At the r2SCAN, harmonic level, Ge8Ni7Pd [No. 2] shows an ω_max (r2SCAN) of 281 cm^-1, a lowest cell-doubling phonon frequency (r2SCAN, negative if imaginary) of 54 cm^-1 and a r2SCAN upper-to-lower edge frequency ratio of the lowest phonon band gap (1 if no gap) of 1.00.